Crystal & Symmetry & Case & Theory & Remark & Result \\
\hline
CLa$_{3}$Se$_{2}$ & C2/c, No. 15 & - & r2SCAN+rVV10 & - & selenium 4p band centre (filled states only, Fermi level at zero) -4.08 eV \\
Al$_{4}$AsSb$_{3}$ & P$\bar{4}$3m, No. 215 & - & r2SCAN + spin-orbit coupling & The undoped crystal's own electrons and holes change the coefficient by 10 μV/K or more up to 10¹⁸ per cm³ at 900 K, and the second set's often at heavier doping and lower temperature too. Those values hang on the gap, and on giving electrons and holes the same relaxation time. r2SCAN usually makes a gap too narrow. HSE06 gives these bands a gap of 1.23 eV & σ/τ (undoped, 600 K) 0.00023 ×10¹⁸ per Ω m s; σ/τ (undoped, 900 K) 0.011 ×10¹⁸ per Ω m s \\
zinc-blende BeTe & - & carriers: electrons & full matrix elements in PBEsol, on HSE06's bands & - & electron mobility calculated with full electron–phonon matrix elements 390 cm² V⁻¹ s⁻¹ \\
F$_{11}$SrTc$_{2}$ & I4/mcm, No. 140 & - & DFT-r2SCAN & - & ΔE$_{hull}$ 0.0 meV per atom; cohesive energy 4.49 eV/atom; D$_{calc}$ 3.77 g/cm3 \\
AlSiY & P$\bar{6}$2m, No. 189 & - & DFT-r2SCAN & - & E$_{f}$ -0.60 eV/atom \\
Sc5Rh & C2/m & - & DFT-r2SCAN & metallic, and in good metals electrons carry most of the heat & Pugh's ratio B/G 1.80; longitudinal elastic wave velocity (v$_{l}$) 5.38 km s⁻¹; transverse sound velocity 3.04 km s⁻¹; mean sound speed 3.38 km s⁻¹; Debye temp. 358 K; minimum phonon thermal conductivity 0.81 W/(m·K) \\
Mo$_{5}$VW$_{2}$ & I4/mmm, No. 139 & - & DFT-r2SCAN & - & mean imaginary part of the interband dielectric function from 800 to 2500 nm 27 \\
Ar(100) [Fm$\bar{3}$m] with a NdN(100) [Fm$\bar{3}$m] overlayer & - & - & r2SCAN+rVV10 & - & separation work 0.188 J/m2; minimum distance across the interface d$_{min}$ 3.39 angstrom; potential step due to the interface dipole 0.655 eV \\
C12H15NO4 & P-1 & - & r2SCAN+rVV10 & - & ΔE$_{hull}$ 257 meV per atom; cohesive energy 4.72 eV/atom; D$_{calc}$ 1.46 g/cm3 \\
BaCu$_{3}$F$_{12}$Na$_{4}$ & Im$\bar{3}$, No. 204 & - & r2SCAN shifted to the HSE06 gap & - & static refractive index n(0) 1.45; high-frequency dielectric constant 2.09; refractive index at a wavelength of 589 nm 1.45; Abbe number V$_{d}$ 85; E$_{onset}$ (direct absorption, α = 1/μm) 5.93 eV; calculated absorption onset relative to the band gap 0.44 eV \\
EuMn2Sb2 & P3m1 & - & vdW-DF2 & - & net spin moment 1.40 μB per atom \\
Sr2Fe2OSe2F2 & I4/mmm & at 12 GPa & DFT-PBEsol & - & lowest ω$_{opt}$(Γ) (< 0 if imaginary) 107.5 cm⁻¹ \\
monoclinic Na$_2$CoSnO$_4$ (sodium cobalt tin oxide) & #10 & - & HISS & - & highest spin moment of any atom 2.717 μB \\
aluminate sodalite Al$_{6}$Ca$_{4}$O$_{16}$W & I$\bar{4}$3m, No. 217 & - & B3LYP & - & elastic tensor component C$_{33}$ 115 GPa; elastic tensor component C$_{44}$ 56.7 GPa; elastic tensor component C$_{66}$ 56.7 GPa \\
MgO$_{6}$Sr$_{5}$ & C2/m, No. 12 & - & DFT-HSE06 & - & calculated energy band gap 4.94 eV \\
inverse perovskite La$_{3}$NSn & - & - & r2SCAN+rVV10 & - & compression modulus 77 GPa \\